r2SCAN predicts that NdGaGe$_2$O$_7$ (P2$_1$/c) (remark: 4f levels left out) has a distance to the convex hull of 0.0 meV per atom and a density of 5.71 g/cc.

r²SCAN+U predicts that CrGeNbO$_6$ (P4$_2$nm) has a distance to the convex hull of 22 meV per atom and a density of 5.58 g/cc.